1. Sc5CoGa4 (P4/mmm): MS-PBEl net moment 0.65 μB/formula unit
2. Co4 Sc1 Sn6 (I-42m): DFT (r2SCAN) net moment 1.42 μB/formula unit
3. Cu2 Fe2 S1 Te3 (C2): DFT (PBEsol) (remark: not the ground state) net magnetic moment per formula unit 4.88 μB
4. Y2S3 (Pnma): hybrid DFT (HSE06) net magnetic moment 0.00 μB per formula unit
5. (VO)2P2O7 (Pbcn): r²SCAN+U total magnetic moment per formula unit 0.00 μB
6. Fe2 In1 P1 (P21): DFT (PBEsol) (remark: another spin order may be lower) total spin moment 2.18 μB/formula unit
7. LaBi2O4I (P4/mmm): DFT (PBE) total spin moment 0.00 μB per formula unit
8. ScIr3B2 (P6/mmm): DFT (r2SCAN) (remark: the magnetic order is undecided) magnetic moment 0.00 μB per formula unit
9. GaS (gallium monosulfide) (Pnnm): DFT (r2SCAN) magnetic moment 0.00 μB/formula unit
10. Li2Co2O5 (P-1): r²SCAN+U total magnetic moment per formula unit 0.00 μB
11. Ni2PdS4 (Fd-3m): DFT (r2SCAN) net moment 0.25 μB/formula unit
12. Co6 Fe2 Sc5 Zr3 (C2): DFT (r2SCAN) (remark: another spin order may be lower) magnetic moment 2.79 μB/formula unit
13. Cr1 Cu3 Se4 (P-43m): DFT (r2SCAN) net moment per formula unit 1.00 μB
14. ScNi2B2C (scandium nickel borocarbide) (P4/mmm): DFT (r2SCAN) total magnetic moment per formula unit 0.00 μB
15. B1 Cr1 Fe1 P1 (Pmn21): DFT (PBE) (remark: another spin order may be lower) total spin moment 1.81 μB per formula unit
16. Au4 Gd1 Ge2 (P42/mmc): PBE+U (remark: another spin order may be lower) net magnetic moment 7.12 μB/formula unit